ZrPd4In3 in No. 123 by r2SCAN meta-GGA -> mean Bader charge on zirconium atoms 1.73 e, mean Bader charge on palladium atoms -0.80 e, mean Bader charge on indium atoms 0.49 e
AgZn4Al2 in No. 166 by r2SCAN meta-GGA -> mean Bader charge on silver atoms -0.17 e, mean Bader charge on zinc atoms -0.10 e, mean Bader charge on aluminum atoms 0.28 e
YFeC2 in No. 9 by r2SCAN meta-GGA -> mean Bader charge on yttrium atoms 1.84 e, mean Bader charge on iron atoms 0.34 e, mean Bader charge on carbon atoms -1.09 e
CuInTiSe3 in No. 11 by r2SCAN meta-GGA -> mean Bader charge on copper atoms 0.34 e, mean Bader charge on indium atoms 0.72 e, mean Bader charge on titanium atoms 1.69 e, mean Bader charge on selenium atoms -0.91 e
Tl3MnPa2S6 in No. 12 by r2SCAN+rVV10 -> mean Bader charge on thallium atoms 0.57 e, mean Bader charge on manganese atoms 1.26 e, mean Bader charge on protactinium atoms 2.09 e, mean Bader charge on sulfur atoms -1.19 e
Rb6ZnS4 in No. 186 by r2SCAN+rVV10 -> mean Bader charge on rubidium atoms 0.77 e, mean Bader charge on zinc atoms 0.87 e, mean Bader charge on sulfur atoms -1.38 e
RhAuAl2 in No. 123 by r2SCAN meta-GGA -> mean Bader charge on rhodium atoms -2.29 e, mean Bader charge on gold atoms -1.63 e, mean Bader charge on aluminum atoms 1.96 e
CaZn2GaSi in No. 119 by r2SCAN meta-GGA -> mean Bader charge on calcium atoms 1.39 e, mean Bader charge on zinc atoms -0.35 e, mean Bader charge on gallium atoms -0.14 e, mean Bader charge on silicon atoms -0.55 e
Hf3NiAl2C in Fd-3m by r2SCAN meta-GGA -> mean Bader charge on hafnium atoms 1.45 e, mean Bader charge on nickel atoms -2.64 e, mean Bader charge on aluminum atoms 0.31 e, mean Bader charge on carbon atoms -2.33 e
Li2CaPaSe4 in I-4m2 by r2SCAN meta-GGA -> mean Bader charge on lithium atoms 0.91 e, mean Bader charge on calcium atoms 1.49 e, mean Bader charge on protactinium atoms 2.12 e, mean Bader charge on selenium atoms -1.36 e
ordered TaW0.75Mo0.25 in No. 47 by r2SCAN meta-GGA -> mean Bader charge on tantalum atoms 0.67 e, mean Bader charge on tungsten atoms -0.73 e, mean Bader charge on molybdenum atoms -0.48 e
Sc8CoIn3 in No. 186 by r2SCAN meta-GGA -> mean Bader charge on scandium atoms 1.30 e, mean Bader charge on cobalt atoms -3.21 e, mean Bader charge on indium atoms -2.40 e